First-principles data

monoclinic Rh3Cu6InSn2 in No. 12 / MACE-MPA-0 (machine-learned potential) / unit-cell volume (Z = 2) 350.7 Å³
cubic CdF2 / r2SCAN0 / unit-cell volume 154.0 Å³ / number of formula units Z 4 / volume per atom 12.83 Å³
rhombohedral LaPt4ZnGa2 in No. 166 / vdW-DF2 / unit-cell volume (hexagonal axes) 479.2 Å³ / number of formula units Z 3 / volume per atom 19.96 Å³
monoclinic Ba3SrSn2S8 in No. 5 / HISS / unit-cell volume 827.1 Å³ / number of formula units Z 2
B1 ScN / DFT (PBE) / unit-cell volume (8 atoms) 92.20 Å³ / volume per atom 11.53 Å³
monoclinic Na2CO3 / DFT (PBE) / unit-cell volume (24 atoms) 287.3 Å³
orthorhombic SrCaMg4Al2Sn2 in No. 38 / DFT (PBEsol) / unit-cell volume (20 atoms) 508.6 Å³
monoclinic Cd2Hg3STe4 in No. 8 / DFT (PBEsol) / unit-cell volume 646.1 Å³ / number of atoms in the cell 20 / volume per atom 32.31 Å³